First-principles data

[DD-RSH-CAM] Ag5LaBa2S6 (space group C2/m), S-site vacancy, Wyckoff position 4i (0.41, 0, 0.26) (remark: further charges may be stable; From another starting structure this defect rearranged the whole cell, so a lower form exists, its energies are upper limits, and its levels may be wrong): ε(2+/0) − Ev = 1.20 eV, Ec − ε(2+/0) = 1.46 eV
[r2SCAN+rVV10 with HSE06 band edges] CaZn2Sb2 (space group P-3m1), Sb vacancy (remark: further charges may be stable): ε(1+/1−) − Ev = 0.05 eV, Ec − ε(1+/1−) = 0.45 eV, ε(1−/2−) − Ev = 0.31 eV, Ec − ε(1−/2−) = 0.20 eV, ε(2−/3−) − Ev = 0.46 eV, Ec − ε(2−/3−) = 0.04 eV
[DFT-HSE06] Li4SeO5 (space group C2/c), F-on-O substitution, 8f lattice site located at 0.18, 0.33, 0.66: ε(1+/0) − Ev = 3.23 eV, Ec − ε(1+/0) = 1.58 eV, ε(0/1−) − Ev = 3.61 eV, Ec − ε(0/1−) = 1.19 eV
[r2SCAN+rVV10 with HSE06 band edges] In3AsP2 (space group Cc), In-site vacancy, 4a site at (0.01, 0.41, 0.01): ε(1+/3−) − Ev = 0.87 eV, Ec − ε(1+/3−) = 0.20 eV
[r2SCAN with HSE06 band edges] γ-TeO2, F-on-O substitution, 4a site at (0.17, 0.25, 0.22): ε(1+/1−) − Ev = 2.75 eV, Ec − ε(1+/1−) = 1.50 eV
[DFT-r2SCAN] m-HfO2, Si-on-Hf substitution paired with a F interstitial defect (remark: Si_Hf–F_i(+2) can rearrange into a lower defect; the host may rearrange around Si_Hf–F_i(0); Si_Hf–F_i can rearrange into a lower defect; the host may rearrange around Si_Hf–F_i(+2)): ε(2+/0) − Ev = -0.30 eV
[r2SCAN with HSE06 band edges] Lu2CaO4 (space group Pnma), H interstitial defect (remark: further charges may be stable): ε(1+/1−) − Ev = 3.31 eV, Ec − ε(1+/1−) = 2.04 eV
[r2SCAN with HSE06 band edges] rutile SnO2 (space group P42/mnm), Ge-on-Sn substitution: ε(1+/0) − Ev = 0.35 eV, Ec − ε(1+/0) = 2.49 eV
[r2SCAN+rVV10 with HSE06 band edges] Ca6Sb2AsP (space group P21/c), C-on-As substitution: ε(1+/0) − Ev = 0.18 eV, Ec − ε(1+/0) = 1.51 eV, ε(0/1−) − Ev = 0.80 eV, Ec − ε(0/1−) = 0.89 eV
[DD-RSH-CAM] ceria (CeO2) (space group Fm-3m), W interstitial defect: ε(3+/2+) − Ev = 2.63 eV, Ec − ε(3+/2+) = 2.32 eV
[r2SCAN+rVV10 with HSE06 band edges] SnCdCu2Te4 (space group I-42m), antisite Cd on the Cu sublattice: ε(1+/0) − Ev = 0.69 eV, Ec − ε(1+/0) = 0.02 eV
[r2SCAN+rVV10 with HSE06 band edges] ZnSr2P2 (space group Cmc21), Cr-on-Zn substitution: ε(2+/1+) − Ev = 0.09 eV, Ec − ε(2+/1+) = 1.46 eV, ε(1+/0) − Ev = 0.38 eV, Ec − ε(1+/0) = 1.17 eV, ε(0/1−) − Ev = 0.76 eV, Ec − ε(0/1−) = 0.79 eV
[DFT-HSE06] Al7BN8 (space group Cm), interstitial C: ε(1+/0) − Ev = 2.46 eV, Ec − ε(1+/0) = 2.59 eV, ε(0/1−) − Ev = 3.52 eV, Ec − ε(0/1−) = 1.53 eV, ε(1−/2−) − Ev = 3.77 eV, Ec − ε(1−/2−) = 1.29 eV
[DFT-HSE06] SrCa(CO3)2 (space group Pmc21), Cl on O's site, site 2b at 0.5 0.15 0.88 (remark: further charges may be stable): ε(1+/0) − Ev = 3.88 eV, Ec − ε(1+/0) = 2.91 eV, ε(0/1−) − Ev = 3.90 eV, Ec − ε(0/1−) = 2.88 eV
[DFT-HSE06] Ge2ON2 (space group Cmc21), O interstitial: ε(0/2−) − Ev = 2.82 eV, Ec − ε(0/2−) = 1.61 eV
[DFT-HSE06] GaZn3AgS5 (space group P1), Sr-on-Ag substitution, 1a site at (0, 0, 0): ε(1+/0) − Ev = 2.82 eV, Ec − ε(1+/0) = 0.04 eV, ε(0/1−) − Ev = 2.85 eV, Ec − ε(0/1−) = 0.01 eV
[DFT-HSE06] Al2SbAs (space group I-42d), As-site vacancy (remark: further charges may be stable): ε(1+/1−) − Ev = 0.84 eV, Ec − ε(1+/1−) = 0.99 eV
[DFT-HSE06] m-ZrO2, Hf-on-Zr substitution paired with a Mg-on-Zr substitution: ε(0/2−) − Ev = 1.34 eV, Ec − ε(0/2−) = 3.86 eV
[r2SCAN with HSE06 band edges] Zn4CdSe5 (space group I-4m2), F-on-Se substitution, multiplicity 2, Wyckoff letter c, fractional position 0, 0.5, 0.25: ε(1+/1−) − Ev = 1.93 eV, Ec − ε(1+/1−) = 0.18 eV
[DFT-HSE06] B2CS (space group I-42d), P-on-C substitution: ε(1+/0) − Ev = 2.15 eV, Ec − ε(1+/0) = 0.07 eV
[DFT-HSE06] ZrPO4F (space group C2/c), Pm-on-Zr substitution (remark: further charges may be stable; 4f levels left out): ε(0/1−) − Ev = 0.93 eV, Ec − ε(0/1−) = 5.20 eV
[DD-RSH-CAM] Pr2(HPO3)3·H2O (space group P21/c), F-on-O substitution, Wyck. 4e, frac. coords [0.34, 0.12, 0.8] (remark: 4f levels left out): ε(1+/1−) − Ev = 5.75 eV, Ec − ε(1+/1−) = 4.06 eV
[r2SCAN with HSE06 band edges] CuCaSF (space group P4/nmm), H interstitial defect: ε(1+/0) − Ev = 1.21 eV, Ec − ε(1+/0) = 1.69 eV, ε(0/1−) − Ev = 1.57 eV, Ec − ε(0/1−) = 1.32 eV
[DFT-HSE06] rutile GeO2 (space group P42/mnm), As-on-Ge substitution paired with a Ga-on-Ge substitution (remark: at or just beyond a band edge in HSE06): ε(0/2−) − Ev = 4.00 eV, Ec − ε(0/2−) = -0.27 eV